Simulation summary

DFT-r2SCAN gives cubic Ra2CaReO6 in Fm-3m, No. 225 an electron occupation of the 5d subshell per rhenium atom of 4.0, a mean energy of the filled rhenium 5d states measured from the Fermi level of -6.28 eV, an electron occupation of the 2p subshell per oxygen atom of 5.1 and a mean energy of the filled oxygen 2p states measured from the Fermi level of -4.41 eV. DFT-HSE06 gives a (01-1)-oriented triclinic CoSeO4·5H2O surface in P-1, No. 2 (H (out of OH3) termination above H (out of OH), O, a half-occupied layer of O, H, H, a half-occupied layer of O, O (out of OH), SeH, OH2 (out of OH3) and H, from the bulk band edges) a surface ionization potential (IP) of 6.86 eV. DFT-r2SCAN gives Ac2MgSnS6 in P21/c a first-neighbor distance r(Sn–S) of 2.53 angstrom, a first-neighbor distance r(Mg–S) of 2.54 angstrom and a first-neighbor distance r(Ac–S) of 2.99 angstrom. DFT-HSE06 predicts that orthorhombic TaSbO4 in Cmc2_1, No. 36 has a computed energy band gap of 3.91 eV. In the lab, TaSbO4 (phase not stated) shows a band gap of 3.7 eV (powder). vdW-DF2 predicts that rhombohedral B6P in R-3m, No. 166 has an E_form of -0.31 eV atom⁻¹. When it is measured, the formation enthalpy is -129.7 kJ/mol (298 K, from white phosphorus; uncertainty up to 25 kcal/mol; assumed Debye temperature used, vapour equilibrium). DFT-r2SCAN predicts that Ba2PdZn3Ga4 in P-4m2 has a CIE L* of 81, an a* of 1, a b* (CIELAB color) of 5 and a CIELAB chroma C* of 5. r2SCAN+rVV10 predicts that the cubic BeS (100)/monoclinic Ag2SiS3 (001) interface has a work of interfacial separation of 1.09 J/m², a minimum interfacial distance of 2.04 angstrom and an interfacial dipole of 0.32 eV. DFT-r2SCAN gives tetragonal HfNiIrGa in I-4m2, No. 119 a first-neighbor distance r(Hf–Ir) of 2.71 angstrom, a first-neighbor distance r(Hf–Ni) of 2.71 angstrom and a first-neighbor distance r(Ni–Ga) of 2.71 angstrom. DFT-r2SCAN gives monoclinic Ca7Mg3 in C2/m, No. 12 an absorptive part of the interband relative permittivity at 0.5 eV of 83, an absorptive part of the interband relative permittivity at 0.75 eV of 39, an absorptive part of the interband relative permittivity at 1 eV of 23, an absorptive part of the interband relative permittivity at 1.25 eV of 12, an absorptive part of the interband relative permittivity at 1.5 eV of 8.1 and an absorptive part of the interband relative permittivity at 2 eV of 4.9. DFT-r2SCAN gives Au6In in P4/mmm a cell volume per atom of 19.4 Å³ per atom. DFT-r2SCAN gives a (101)-oriented tetragonal Cu5PdSe4 surface in P-4, No. 81 a surface energy σ of 0.50 J/m². r2SCAN+rVV10 on a learned potential's paths predicts that Ca migration by the vacancy mechanism in rock-salt CaSe in Fm-3m (charge: 2, path: the easiest) has an activation barrier for hopping of 1.81 eV. DFT-r2SCAN gives tetragonal CaPt3Ga4 in P4/mmm, No. 123 a ρλ along the worst axis of 15.7 ×10⁻¹⁶ Ω m². DFT-r2SCAN gives hexagonal Ti3Si2B2 in P-6m2, No. 187 an E_form of -0.76 eV atom⁻¹. GAM gives a (11-20)-oriented rhombohedral Pt2PdSi4 surface in R-3m, No. 166 (9.6 Å film) an electronic density of states near the Fermi level (within about 0.2 eV) of 0.288 states/eV per atom. DFT-r2SCAN gives orthorhombic ScNiGe in Pnma, No. 62 a temperature coefficient of resistivity at 300 K of 0.37 % per K, a ρ(77 K) of 4.9 μΩ-cm, a lowest 8 nm nanowire resistivity among the three axes at 300 K of 32 μΩ-cm, a current-weighted average electron MFP ⟨ℓ⟩ at 300 K of 5.8 nm, a Drude relaxation time at 300 K of 12 fs and a κ_el at 300 K from the Wiedemann–Franz relation of 22 W m-1 K-1. DFT-PBEsol gives Y2SiS in P4/mmm an elastic stiffness constant C13 of 22.15 GPa, an elastic stiffness constant C33 of 214.4 GPa, an elastic stiffness constant C44 of 39.75 GPa, a ν (Hill average) of 0.244, a polycrystalline longitudinal sound velocity of 5.861 km s⁻¹ and a transverse wave speed c_T in a polycrystalline solid of 3.411 km s⁻¹. r2SCAN+rVV10 gives trigonal EuMg5Bi2Sb2 in P-3m1, No. 164 a density of states at the Fermi level of 0.056 per eV per atom. DFT-PBEsol gives orthorhombic Mn2FeNi in Cmmm, No. 65 (remark: doubtful) an E_form of 0.03 eV atom⁻¹. DFT-r2SCAN predicts that hexagonal ScTiGe in P-62m, No. 189 has an electron occupation of the 4p subshell per germanium atom of 3.4 and a mean energy of the filled germanium 4p states measured from the Fermi level of -2.65 eV. r2SCAN with HSE06 band edges gives the Ti_Zn defect in LiNbO3-type ZnTiO3 in R3c, No. 161 (remark: further charges may be stable) an emission linewidth at 300 K for hole capture by the +1 charge state of 0.52 eV. DFT-r2SCAN predicts that orthorhombic HfTiN in Pmn2_1, No. 31 has an unscreened plasma frequency of 3.68 eV, an rms Fermi velocity ⟨v_F²⟩^(1/2) of 4.01 ×10⁵ m/s, a product of electrical resistivity ρ and carrier mean free path λ of 15.0 ×10⁻¹⁶ Ω m², a lowest free-carrier plasma energy of 2.88 eV, an ω_p,max of 4.73 eV and an electrical resistivity times electron mean free path (ρ·λ) for transport along the best axis of 9.16 ×10⁻¹⁶ Ω m². DFT-r2SCAN predicts that tetragonal NiZr2N2 in I4/mmm, No. 139 has a first-neighbor distance r(Ni–N) of 1.91 angstrom and a first-neighbor distance r(Zr–N) of 2.24 angstrom. r2SCAN shifted to the HSE06 gap gives trigonal CsNaRuF6 in P312, No. 149 a computed absorption onset relative to the band gap of 0.02 eV, a direct-transition absorption onset at α = 10 × 10⁴ cm⁻¹ of 6.50 eV, a 589 nm absorption coefficient due to k-conserving transitions of 0.00 per μm and a η_max of an ideal 0.5 μm thick solar cell (direct transitions only) of 1.9 %.